DFT results

| Formula | Space group | Case | Theory | Remark | Result |
|---|---|---|---|---|---|
| LaMoGa | Pmmn | - | PET-OMat, harmonic, on a structure that the potential relaxed and DFT didn't | - | lowest optical phonon at Γ (negative if imaginary) by a learned potential 3 cm⁻¹; highest phonon at Γ without the LO shift by a learned potential 257 cm⁻¹; lowest phonon among the waves that double the cell (negative if imaginary) by a learned potential 2 cm⁻¹; most imaginary phonon (negative, or 0 if there is none) by a learned potential 0 cm⁻¹; top of the phonon spectrum by a learned potential 260 cm⁻¹; mean phonon frequency by a learned potential 125 cm⁻¹ |
| La2MgAu4Ge3 | P-4m2 | - | DFT (r2SCAN) | metallic, and in good metals electrons carry most of the heat | bulk over shear modulus 2.42; longitudinal sound speed 3.77 km/s; transverse sound speed 1.94 km/s; mean sound speed 2.18 km/s; Debye temperature 234 K; minimum lattice thermal conductivity 0.55 W/(m K) |
| kotulskite (PdTe) | P6_3/mmc | +1% biaxial strain in the (0001) plane | DFT (LDA) | - | lowest optical phonon at the zone centre (negative if imaginary) 66.80 cm⁻¹ |
| CsBa2Mn2H11 | I4/mmm | - | DFT (r2SCAN) | - | magnetisation 0.37 T; spin polarisation at Fermi level 100 % |
| BaZrPbO5 | C2/c | - | DFT-PBEsol | - | formation energy -2.39 eV/atom |
| Bi2WO6 | Aea2 | (110) surface | r²SCAN+rVV10 | - | surface energy 0.89 J/m2 |
| Ce5B2N6 | C2/m | - | hybrid DFT (HSE06) | - | sizes of the largest moments within atomic spheres (Ce) 0.92 μB |
| Au3CuS2 | I4_1/amd | - | DFT (LDA) | doubtful: it includes the strain energy of another functional's geometry | formation energy 0.09 eV/atom |
| TlAgSrF6 | P42nm | - | DFT (r2SCAN) | - | hole mass (in the ab plane) 3.3 m_e |
| NiZrF6 | R-3 | - | PBEsol+SOC | - | largest spin moment on one atom 1.696 μB; largest orbital moment on one atom, in size 0.165 μB |
| a-Si0.7Sr0.24Al0.06O0.41N0.88 | - | - | r²SCAN+rVV10 | a learned potential made the glass | mean Born charge (Al) 2.58 e; mean Born charge (N) -2.35 e; mean Born charge (O) -2.01 e; mean Born charge (Si) 3.04 e; mean Born charge (Sr) 2.48 e |
| MnSO3 | R-3 | - | r²SCAN+U | - | electron mass (in the ab plane) 20 m_e; electron mass (along c) 6.8 m_e |
| ordered AlSe0.5S0.5 | P2/m | - | DFT (r2SCAN) | without LO-TO splitting | highest zone-center phonon frequency 480 cm-1 |
| Sr2Al2O5 | Ima2 | O vacancy, site 8c at 0.01 0.75 0.25, in the growth that favours it most | r²SCAN with HSE06 band edges | further charges may be stable | formation energy with Fermi level in mid gap -0.56 eV |
| CaIrSi | P4/nmm | - | DFT-PBEsol | - | shear modulus 57 GPa; Young's modulus 139 GPa |
| cubic IrP3(100)/orthorhombic SrHfO3(101) heterojunction | - | - | r²SCAN+rVV10 with HSE06 band edges | - | valence offset (film less substrate) 3.25 eV; conduction offset (film less substrate) -1.80 eV |